| compound | symmetry | system | method | work function [eV] |
|---|---|---|---|---|
| G-phase Co16Hf6Si7 | - | (111) facet, terminated by Co over 3 Si | r²SCAN | 4.20 |
| tetragonal CuPtZr4 | I422 | (100) facet, 6.6 Å thick layer | GGA-PBEsol | 3.42 |